Simulation summary

Within DFT-r2SCAN, orthorhombic Sr₆CaMg₅ in Cmmm, No. 65 is found to have an electric field gradient (EFG) Vzz at calcium nuclei of 0.16 ×10²¹ V/m², a Ca quadrupolar asymmetry parameter ηQ of 0.44, a Ca quadrupolar coupling constant CQ (absolute value) of 0.155 MHz and a highest Ca NQR frequency of 0.033 MHz.

Heusler Cu₂TiIn in Fm3̄m, No. 225 was studied in DFT-r2SCAN, where its formation energy from the elements equals -0.16 eV per atom.

Within DFT-r2SCAN, nickel dissolved at low concentration in hexagonal ThAuSi in P6̄m2, No. 187 (remark: it replaces Au; with a chemical potential of -1.08 eV for the replaced atom) is found to have a solution energy E_sol (elemental solute reference) of -0.99 eV.

Within DFT-HSE06, tetragonal VPd₅As in P4/mmm, No. 123 (remark: doubtful: the cell isn't fully relaxed) is found to have a net spin moment of 0.31 μ_B/atom.

The (001) surface of Y2Bi2O7 in P21 (ending in O over Bi, O and O, from the bulk band edges) was studied in DFT-r2SCAN, where its surface IP equals 5.51 eV.

Within DFT-PBEsol, tetragonal Sr₂AlO₃H in I4mm, No. 107 (remark: without LO-TO splitting) is found to have a top zone-centre optical mode of 925 1/cm.

Within DFT-PBEsol, rhombohedral Ga₃BAs₄ in R3m, No. 160 is found to have a lowest Γ-point phonon frequency excluding acoustic modes (imaginary reported as negative) of 51.06 1/cm.

Within DFT-HSE06, orthorhombic-I HfO2 in Pbca (temperature: 300) is found to have a κph at 300 K along the most thermally conductive direction, from the BTE at the HSE06 level of 15.69 W/m·K, an average isotopically pure lattice thermal conductivity at 300 K (BTE, HSE06) of 14.76 W/m·K, a 4-phonon scattering normalised by total scattering for heat-transporting modes at 300 K (phonon Boltzmann equation, HSE06 hybrid DFT) of 2.6 %, a thermal-conductivity-weighted median phonon mean free path at 300 K from HSE06 BTE calculations of 69.8 nm, an aa component of the lattice thermal conductivity tensor at 300 K (phonon Boltzmann equation, DFT-HSE06) of 15.69 W/m·K and a lattice thermal conductivity along the b axis at 300 K from the Boltzmann transport equation with HSE06 of 13.49 W/m·K. In experiments on HfO2 (monoclinic, P21/c), the thermal conductivity is 1.67 W/(m K) (311 K).